{"compound": "SrZnCo2F8", "space_group": "P2/m", "method": "r²SCAN+U", "net magnetic moment μ [μ_B/atom]": 0.00}
{"compound": "AgInHfS4", "space_group": "Imma", "method": "r²SCAN+rVV10", "calculated density [g/cm3]": 5.67, "formation energy with respect to competing phases [meV/atom]": 7, "cohesive energy [eV atom⁻¹]": 4.62}
{"compound": "CaCoP", "space_group": "P4/nmm", "method": "r²SCAN+rVV10", "real part of the relative permittivity at 633 nm": 0.42, "optical dielectric constant (imaginary part, 633 nm)": 12}
{"compound": "CaV4CoInSi", "space_group": "Pmma", "method": "r2SCAN meta-GGA", "calculated density [g/cm3]": 5.38, "formation energy with respect to competing phases [meV/atom]": 60, "cohesive energy [eV atom⁻¹]": 4.45, "density of states at the Fermi level [per eV per atom]": 0.77}
{"compound": "Sr2Hf3S8", "space_group": "C2/m", "method": "r²SCAN+rVV10", "root-mean-square displacement of strontium atoms along a at 298 K [Å]": 0.100, "RMS atomic displacement (Sr, b axis, 298 K) [Å]": 0.113, "rms thermal displacement of Sr atoms parallel to c at 298 K [Å]": 0.112, "root-mean-square displacement of hafnium atoms along a at 298 K [Å]": 0.102, "RMS atomic displacement (Hf, b axis, 298 K) [Å]": 0.096, "rms thermal displacement of Hf atoms parallel to c at 298 K [Å]": 0.095}
{"compound": "C5H7AgO2", "space_group": "P21/c", "method": "r²SCAN+rVV10", "silver electric field gradient (Vzz) [×10²¹ V/m²]": -11.3, "silver electric field gradient (EFG) asymmetry parameter": 0.34}
{"compound": "KZnBi", "space_group": "P4/nmm", "method": "PET-OMAD-S+D3(BJ) (machine-learned potential)", "ΔEf [eV atom⁻¹]": -0.25}
{"compound": "beta-TeO3", "method": "DD-r²SCANH with spin-orbit coupling", "difference between the lowest direct and fundamental band gaps (E_dir − Eg) in DD-r2SCANH [eV]": 0.01}
{"compound": "Ni(111) on a CuAlO2(01−12) substrate", "method": "r²SCAN+rVV10", "remark": "this method failed a lab check: a work of adhesion's change between two substrates", "work of separation W_sep [J m⁻²]": 1.47, "adhesion work (no more than twice the surface energy of the metal) [J m⁻²]": 1.47, "Young's contact angle [degrees]": 114}
{"compound": "C6H4O4N2·H2O", "space_group": "P-1", "method": "DD-RSH-CAM", "theoretical Eg [eV]": 6.32}
{"compound": "Mg2TaMoO6", "space_group": "R3", "method": "r²SCAN+U", "net magnetic moment μ [μ_B/atom]": 0.00}
{"compound": "Ba5SrO6", "space_group": "C2/m", "method": "r2SCAN meta-GGA", "convex hull distance ΔE_hull [meV/atom]": 13, "cohesive energy [eV atom⁻¹]": 5.20, "calculated density [g/cm3]": 5.85}